Simulation summary

Task: estimate the r2SCAN meta-GGA result for Co9FeNb2 (space group P4/mmm, no. 123).
Answer: cell volume (12 atoms) 140.3 Å³

Q: What does r2SCAN meta-GGA give for Mn2La3Si2H4 (space group I4/mmm, no. 139)?
A: The cell volume (22 atoms) is 369.8 Å³.

Q: What does GGA-PBEsol give for CuMo9Ti2 (space group C2/m, no. 12)?
A: The cell volume (24 atoms) is 359.9 Å³.

Q: What does r²SCANh give for O'3-sodium nickelate?
A: The cell volume is 77.44 Å³ and the number of formula units Z is 2.

Q: What does r2SCAN meta-GGA give for AuAgW10 (space group C2/m, no. 12)?
A: The cell volume is 387.2 Å³ and the number of atoms in the cell is 24.

Q: What does PET-OMat-S (machine-learned potential) give for TaNbPt10 (space group C2/m)?
A: The cell volume (24 atoms) is 380.9 Å³.

Q: What does GGA-PBE give for KNaTiF6 (space group F-43m)?
A: The cell volume is 592.6 Å³ and the number of formula units Z is 4.

Task: estimate the r2SCAN meta-GGA result for ZrSi2 (space group Cmcm).
Answer: cell volume (12 atoms) 200.8 Å³

Task: estimate the GGA-PBE result for MgCdS2 (space group P3m1, no. 156).
Answer: cell volume 98.22 Å³ and number of formula units Z 1

Task: estimate the GGA-PBEsol result for ZrSnGeSiO8 (space group Imm2).
Answer: cell volume (Z = 2) 253.3 Å³

Q: What does r²SCAN+rVV10 give for CuLa7Br12 (space group R-3, no. 148)?
A: The cell volume (hexagonal axes) is 2055 Å³ and the number of formula units Z is 3.

Q: What does DFT-LDA give for GaYI4 (space group C2/m, no. 12)?
A: The cell volume is 437.7 Å³ and the number of atoms in the cell is 12.